DFT results

| compound | space group | functional | result |
|---|---|---|---|
| NiMgO3 | No. 148 | r2SCAN+U | unit cell volume (hexagonal axes) 278.7 Å³; number of atoms in the cell 30 |
| BaFe2I8 | C2/m | r2SCAN+U+rVV10 | cell volume (Z = 2) 961.2 Å³ |
| EuCrSb3 | Pbcm | PBE+U | unit-cell volume (20 atoms) 522.2 Å³; volume per atom 26.11 Å³ |
| SnCdAu2S4 | No. 31 | DFT (PBEsol) | unit-cell volume 377.3 Å³; number of formula units Z 2; volume per atom 23.58 Å³ |
| Sc2Cu2Sn | P4/mbm | DFT (PBEsol) | volume of the unit cell 173.9 Å³; number of atoms in the cell 10 |
| TiO | No. 225 | WC | cell volume V 76.32 Å³; number of formula units Z 4; volume per atom 9.540 Å³ |
| Al4InP2As3 | No. 44 | vdW-DF | conventional cell volume 491.1 Å³; number of formula units Z 2 |
| PtCoFe | No. 44 | SevenNet-0 (machine-learned potential) | unit cell volume 77.33 Å³; number of atoms in the cell 6 |
| AlCuTe2 | No. 122 | B3LYP | unit-cell volume 464.5 Å³; number of formula units Z 4 |
| W3B2 | No. 65 | DFT (r2SCAN) | unit-cell volume (Z = 2) 115.2 Å³ |
| MoSTe | No. 164 | PBE+D3(BJ) | unit cell volume (6 atoms) 123.4 Å³ |
| InAg3 | No. 194 | PET-MAD-S 1.6 (machine-learned potential) | volume of the conventional unit cell (8 atoms) 146.8 Å³; volume per atom 18.35 Å³ |